| Formula | Symmetry | Method | Heat of formation [eV atom⁻¹] |
|---|---|---|---|
| Cu3Pd3Te8 | R-3m | r²SCAN+rVV10 | -0.2 |